{"compound": "As₂TeSe₂", "space_group": "C2/m", "method": "r2SCAN+rVV10", "energy above hull [meV/atom]": 2, "cohesive energy [eV/atom]": 2.90, "density [g/cm³]": 5.55, "formation energy with spin-orbit coupling [eV/atom]": -0.089}
{"compound": "Ba2CaZn6", "space_group": "P6/mmm", "method": "DFT (r2SCAN)", "resistivity times mean free path along worst axis [×10⁻¹⁶ Ω m²]": 17.8}
{"compound": "trigonal TiS₂ (0001)/cubic SrZrO₃ (100)", "method": "r2SCAN+rVV10", "work of separation [J/m²]": 0.542, "shortest distance across [Å]": 2.88, "interface dipole [eV]": 0.723}
{"compound": "W₃GeSi₅", "space_group": "Fmm2", "method": "hybrid DFT (HSE06)", "density of states within about 0.4 eV of the Fermi level [states/eV per atom]": 0.076}
{"compound": "CrSbSe₃", "space_group": "P2₁/m", "system": "at 600 kelvin", "method": "r2SCAN+rVV10", "lattice thermal conductivity [W/(m K)]": 2.4, "isotopically pure lattice thermal conductivity [W/(m K)]": 2.5, "lattice thermal conductivity in 100 nm grains [W/(m K)]": 1.7, "lattice thermal diffusivity [mm²/s]": 1.4, "isochoric heat capacity [MJ/(m³ K)]": 1.69, "heat capacity weighted anharmonic linewidth percent of frequency": 2.5}
{"compound": "V3Cr2Pd", "space_group": "P4/mmm", "method": "DFT (r2SCAN)", "interband ε2 (3 eV)": 27, "interband ε2 (5 eV)": 10}
{"compound": "Zn₂SnSe₄", "space_group": "I4̄", "system": "under an applied pressure of 3 GPa", "method": "DFT (PBEsol)", "lowest optical phonon at the zone centre (negative if imaginary) [cm⁻¹]": 66.03}
{"compound": "CsLiNiF₆", "space_group": "P312", "method": "hybrid DFT (HSE06)", "lowest optical phonon at the zone centre (negative if imaginary) [cm⁻¹]": 48.08}
{"compound": "ZrNiCuAl", "space_group": "P6₃mc", "method": "DFT (r2SCAN)", "density of states within about 0.2 eV of the Fermi level [states/eV per atom]": 0.558}
{"compound": "La₃NiAl", "space_group": "P4₂/mnm", "method": "DFT (r2SCAN)", "states at the Fermi level per eV per atom of its element (La 5d)": 0.83, "states at the Fermi level per eV per atom of its element (La 4f)": 0.11, "states at the Fermi level per eV per atom of its element (Ni 3d)": 0.31, "states at the Fermi level per eV per atom of its element (Al 3p)": 0.41}
{"compound": "La2MnRhO6", "space_group": "C2/m", "method": "hybrid DFT (HSE06)", "sizes of the largest moments within atomic spheres (Mn) [μB]": 3.30}
{"compound": "Ba4ScRu3O12", "space_group": "R-3m", "method": "DFT (r2SCAN)", "calculated band gap [eV]": 0.33}
{"compound": "InAl₂N₃", "space_group": "Cmc2₁", "system": "at 600 kelvin", "method": "DFT (r2SCAN)", "lattice thermal conductivity within one 100 nm grain (a) [W/(m K)]": 8.2, "lattice thermal conductivity within one 100 nm grain (b) [W/(m K)]": 9.1, "lattice thermal conductivity within one 100 nm grain (c) [W/(m K)]": 12}
{"compound": "Ce₂PuO₆", "space_group": "P3̄m1", "method": "r2SCAN shifted to the HSE06 gap", "refractive index at long wavelengths": 2.40, "electronic permittivity": 5.74, "refractive index at 589 nm": 2.56, "birefringence at long wavelengths": 0.038, "birefringence at 589 nm": 0.076, "onset of direct absorption at 1 per μm [eV]": 2.76}
{"compound": "zircon-type ScVO4", "space_group": "I41/amd", "system": "V vacancy", "method": "hybrid DFT (HSE06)", "remark": "further charges may be stable", "transition level above valence band (+3/+2) [eV]": 0.90, "transition level below conduction band (+3/+2) [eV]": 3.35, "transition level above valence band (+2/+1) [eV]": 1.65, "transition level below conduction band (+2/+1) [eV]": 2.60, "transition level above valence band (+1/-1) [eV]": 2.72, "transition level below conduction band (+1/-1) [eV]": 1.53}
{"compound": "Ga₂SeS₂", "space_group": "Cc", "method": "DFT (r2SCAN)", "elastic constant (C44) [GPa]": 24.2, "elastic constant (C55) [GPa]": 24.6, "elastic constant (C66) [GPa]": 21.2, "elastic constant (C15) [GPa]": -3.5, "elastic constant (C25) [GPa]": -0.3, "elastic constant (C35) [GPa]": -5.0}
{"compound": "Mg₄IrPdSi₂", "space_group": "P6̄m2", "method": "DFT (r2SCAN)", "states at the Fermi level [per eV per atom]": 0.16}
{"compound": "CdZnSe₂", "space_group": "P4̄m2", "system": "Se_Zn", "method": "hybrid DFT (HSE06)", "remark": "further charges may be stable", "transition level above valence band (+2/+1) [eV]": 0.09, "transition level below conduction band (+2/+1) [eV]": 1.75, "transition level above valence band (+1/0) [eV]": 0.44, "transition level below conduction band (+1/0) [eV]": 1.40, "transition level above valence band (0/-2) [eV]": 1.62, "transition level below conduction band (0/-2) [eV]": 0.22}
{"compound": "InGaMgO₄", "space_group": "R3m", "method": "revTPSS", "volume [Å³/atom]": 11.8}
{"compound": "Sr2V2O7", "space_group": "P-1", "method": "DFT (r2SCAN)", "mean Bader charge (Sr) [e]": 1.68, "mean Bader charge (V) [e]": 2.27, "mean Bader charge (O) [e]": -1.13}
{"compound": "Nb₇Ru₆B₈", "space_group": "P6/m", "system": "(112̄0)-oriented surface, top layer Nb, then NbB", "method": "DFT (r2SCAN)", "surface energy [J/m2]": 3.16}
{"compound": "orthorhombic Si₂N₂O", "space_group": "Cmc2₁", "system": "interstitial iron (Feᵢ) diffusion, doubly positive, unpaired electrons: 4", "method": "hybrid DFT (HSE06)", "migration barrier (along [0 0 1]) [eV]": 0.60}
{"compound": "2H-MoS₂", "space_group": "P6₃/mmc", "system": "conduction-band electrons", "method": "PBEsol on HSE06 bands with spin–orbit coupling", "remark": "The mobility isn't shown to be converged with the carriers' mesh of wavevectors", "conductivity mass at 300 K (a) [m_e]": 0.47, "conductivity mass at 300 K (c) [m_e]": 3.1}
{"compound": "Ag₂CuSbSe₄", "space_group": "I4̄2m", "method": "r2SCAN+rVV10", "bulk over shear modulus": 4.11, "longitudinal sound speed [km/s]": 3.58, "transverse sound speed [km/s]": 1.53, "mean sound speed [km/s]": 1.73, "Debye temperature [K]": 176, "minimum lattice thermal conductivity [W/(m K)]": 0.43}